vdW-DF-cx gives MoS2 (C2/m) an E_f of -0.8 eV/atom. Experiment gives MoS2 (P63/mmc) a formation enthalpy of -275 kJ/mol (298 K). r2SCAN+rVV10 gives Ba₂TiSnO₆ (Fm3̄m) an E_f of -3.0 eV/atom. r2SCAN predicts that Li₄Ge₅O₁₂ (I2₁2₁2₁) has an E_f of -2.0 eV/atom. AM05 predicts that Ir₂Ni₆GeSi₃ (Pm) (remark: doubtful: it includes the strain energy of another functional's geometry) has an E_f of -0.6 eV/atom. r2SCAN predicts that CaGa2SiO6 (C2) has an E_f of -2.7 eV/atom. r2SCAN predicts that TiNbN₂ (P6̄m2) has an E_f of -1.5 eV/atom. r2SCAN gives K₄Pt₅In₃ (Amm2) an E_f of -0.3 eV/atom. r2SCAN predicts that YZr2CuGa2 (Cmcm) has an E_f of -0.5 eV/atom. r2SCAN+rVV10 gives LuIrC (P4₂/mmc) an E_f of -0.6 eV/atom. SevenNet-l3i5 (machine-learned potential) predicts that TaWMoAl (F-43m) has an E_f of -0.1 eV/atom. r2SCAN predicts that Li₃Si₂ (I4₁/amd) has an E_f of -0.2 eV/atom. r2SCAN predicts that Ce₂Mg₃Co₂ (Cmmm) has an E_f of -0.1 eV/atom.